| crystal | space group | case | theory | remark | E_int of the pair (< 0 for attraction) [eV] |
|---|---|---|---|---|---|
| Nb12Al13Co | P2/m | large pair separation | r2SCAN+SOC | doubtful: it includes the strain energy of another functional's geometry | 0.214 |
| Ge3Bi10Se2Te21 | Cm | middle pair | rVV10 | - | -0.295 |